Crystal, Space group, Theory, "Undoped Seebeck coefficient (third, 300 K) [μV/K]", "Undoped Seebeck coefficient (third, 600 K) [μV/K]", "Undoped Seebeck coefficient (third, 900 K) [μV/K]"
CuGeSiP₃, "Cm, monoclinic", HSE06+SOC, 237, -45, -238
BaMg₃Sn₂, "C2/m, monoclinic", HSE06+SOC, 9, 2, 29